First-principles data

crystal & space group & functional & result \\
\hline
orthorhombic SbAs & Imm2 & rev-vdW-DF2 & conventional cell volume (4 atoms) 104.1 Å³ \\
orthorhombic RuNi5Si6 & Pmm2 & HSE12s+SOC & volume of the conventional unit cell (Z = 1) 137.6 Å³ \\
monoclinic MgZr2 & C2/m & mBEEF & cell volume (6 atoms) 139.4 Å³ \\
orthorhombic Cs2PdBi2 & Cmcm & r2SCAN meta-GGA & cell volume V (Z = 4) 836.0 Å³ \\
Ca2AgGa4Al3 & P-4m2 & r2SCAN meta-GGA & conventional cell volume (10 atoms) 200.9 Å³; volume per atom 20.09 Å³ \\
AgNbO3 & Pbcm & BEEF-vdW & cell volume 515.2 Å³; number of formula units Z 8 \\
tetragonal TiCoNi2 & P4/mmm & EAM (force field) & cell volume 49.41 Å³; number of atoms in the cell 4 \\
monoclinic BaZnSiO4 & Cc & DFT (PBE) & volume of the unit cell (28 atoms) 430.9 Å³ \\
tetragonal Li2RaGeSe4 & I-42m & r2SCAN meta-GGA & cell volume V 429.8 Å³; number of formula units Z 2; volume per atom 26.86 Å³ \\
β-Mg2P2O7 & C2/m & r2SCAN meta-GGA & unit cell volume 232.6 Å³; number of formula units Z 2 \\
Bi & P4/nmm & WC & unit cell volume 66.86 Å³; number of atoms in the cell 2 \\
hexagonal LiBaAs & P-6m2 & PET-MAD-S 1.6 (machine-learned potential) & unit cell volume 81.78 Å³; number of atoms in the cell 3 \\
tetragonal KTa2Nb2O6 & P4/mmm & r2SCAN meta-GGA & volume of the conventional unit cell 140.6 Å³; number of atoms in the cell 11 \\
Ba2SrNa & P4mm & PET-MAD-S 1.6 (machine-learned potential) & cell volume V 224.1 Å³; number of formula units Z 1 \\
tetragonal NiPdSi4 & P4/mmm & DFT (PBEsol) & cell volume (6 atoms) 86.69 Å³; volume per atom 14.45 Å³ \\
tetragonal Cs2PbF2I4 & I4/mmm & PBEsol+D3 & volume of the conventional unit cell 682.3 Å³; number of formula units Z 2 \\